According to r2SCAN meta-GGA, Hf4AuC2Sb (P-6m2) has an electrons per atom (filled shells, Sb 5s) of 1.5, a band centre from the Fermi level (filled shells, Sb 5s) of -10.32 eV, an electrons per atom (filled shells, Sb 5p) of 3.4 and a band centre from the Fermi level (filled shells, Sb 5p) of -4.02 eV.
At the HSE06 hybrid DFT level, Lu2AlSi2 (Immm) (at the lattice parameters of Hf2AlSi2) shows a density of states within about 0.2 eV of the Fermi level of 0.352 states/eV per atom.
At the r2SCAN+rVV10 level, Ag3Ru(NH3)6(CN)6·2H2O (P-1) shows a calculated least direct gap of 0.99 eV.
According to HSE06 hybrid DFT, ZnCN2 (I-42d) has a bulk modulus in HSE06 of 77 GPa, a shear modulus in HSE06 of 25 GPa and a Young's modulus in HSE06 of 66 GPa.
At the r2SCAN meta-GGA level, Mn3Zn7 (C2/m) shows a states at the Fermi level of 0.40 per eV per atom.
According to r2SCAN+rVV10, Y6AsTe2Se3 (C2/m) has a wavelength (dip in reflectance) of 460 nm and a reflectance (dip in reflectance) of 17 %.
According to r2SCAN+rVV10, P21/m ZrSe3(001) on P63/mmc Li3As(0001) has a work of separation of 0.66 J/m², a shortest distance across of 2.56 Å and an interface dipole of 2.14 eV.
At the r2SCAN meta-GGA level, BiBO3 (P2_1/c) shows a hole Frohlich coupling of 3.19, a hole polaron binding of 181 meV, a hole polaron mass of 2.4 m_e and a mean longitudinal polar phonon of 54 meV.
According to r2SCAN+rVV10, U(BH4)4 (Cmcm) has a formation energy of -0.2 eV per atom.
At the r2SCAN+rVV10 with HSE06 band edges level, Re replacing W (Re_W) in WMoS4 (P-6m2) shows a unpaired electrons (charge +1) of 0.00 and a unpaired electrons (charge 0) of 1.
At the r2SCAN+rVV10 shifted to the HSE06 gap level, Rb2Sn2(NH3) (P2_1/c) shows a refractive index at 589 nm (along b) of 3.96, a refractive index at 589 nm (at 31° from c) of 4.04 and a refractive index at 589 nm (at 49° from a) of 4.55.
At the DFT (PBEsol) level, corundum-type Mg4Ta2O9 (P-3c1) (+3% biaxial strain in the (11-20) plane, other dimensions held) (remark: doubtful) shows a hole mass (harmonic mean over directions) of 1.230 m_e.
According to r2SCAN+U, FePaGe2O8 (I-4m2) has a sizes of spin moments (with spin-orbit coupling, Fe) of 4.13 μB.
At the r2SCAN+rVV10 level, Sn3Sb4 (R-3m) shows a plasma frequency of 4.08 eV, a rms Fermi velocity of 7.43 ×10⁵ m/s, a resistivity times mean free path of 24.4 ×10⁻¹⁶ Ω m², a lowest plasma frequency of 4.01 eV, a highest plasma frequency of 4.11 eV and a resistivity times mean free path along best axis of 24.1 ×10⁻¹⁶ Ω m².
At the PBEsol + SOC level, ThCu2Si2 (I4/mmm) shows a resistivity at 300 K (a) of 20 μΩ cm and a resistivity at 300 K (c) of 30 μΩ cm.
According to r2SCAN+rVV10 with HSE06 band edges, In replacing Sn (In_Sn) in K3PaSn2S6 (C2/m) (in the growth limit that most favours this defect) has a formation energy with Fermi level in mid gap of 0.76 eV.